First-principles data

[r2SCAN] Mg2TlAl (F-43m): unit cell volume = 357.5 Å³, number of formula units Z = 4
[r2SCAN] spinel CdIn2Se4: unit cell volume = 1497 Å³, number of formula units Z = 8
[rVV10] Cs3Bi2Br9 (P-3m1): unit cell volume (14 atoms) = 537.0 Å³, volume per atom = 38.36 Å³
[vdW-DF-cx] WMoO6 (Amm2): unit cell volume = 199.5 Å³, number of formula units Z = 2